DFT results

r2SCAN meta-GGA gives tetragonal double perovskite barium holmium tantalate (Ba2HoTaO6) an isochoric heat capacity (50 K) of 57 J/(mol K), an isochoric heat capacity (100 K) of 118 J/(mol K), an isochoric heat capacity (200 K) of 179 J/(mol K), an isochoric heat capacity (298 K) of 208 J/(mol K), an isochoric heat capacity (600 K) of 237 J/(mol K) and an isochoric heat capacity (1000 K) of 245 J/(mol K).
r2SCAN+rVV10 predicts that a-Hf0.73Al0.27O0.932N0.622 (remark: a learned potential made the glass) has a vibrational entropy at 300 K of 2.29 k_B per atom and a zero-point energy of 73.3 meV/atom.